Simulation summary

We ran r2SCAN+rVV10 on the rhombohedral LaCuO3(01-12)/cubic strontium titanate (100) interface, fit 3 (remark: this method failed a lab check: work of separation) and found that its interfacial work of separation is 3.09 J/m2.
When I4/mmm In(101) on P6/mmm NdGa2(10-11) is calculated with r2SCAN+rVV10, the interfacial work of separation is 1.64 J/m2, the shortest distance across the interface is 2.70 angstrom and the work function difference (In minus NdGa2) is 0.141 eV.
When tungsten(110) on lithium oxide (111) is calculated with r2SCAN+rVV10 (remark: this method failed a lab check: a work of adhesion's change between two substrates), the interfacial work of separation is 0.64 J/m2, the adhesion work (no more than twice the surface energy of the metal) is 0.64 J/m2 and the contact angle is 147 °.
We ran r2SCAN+rVV10 on the tetragonal Mo3B2(100)/trigonal Mg3Nb6O11(01-12) interface (remark: this method failed a lab check: work of separation) and found that its interfacial work of separation is 3.09 J/m2.